AgCl6PdRb (P312) by r²SCAN+rVV10 => field gradient Vzz (Rb) -2.45 ×10²¹ V/m², field gradient's asymmetry (Rb) 0.00, quadrupole coupling size (Rb) 7.91 MHz, highest NQR line (Rb) 3.96 MHz, field gradient Vzz (Ag) 4.18 ×10²¹ V/m², field gradient's asymmetry (Ag) 0.00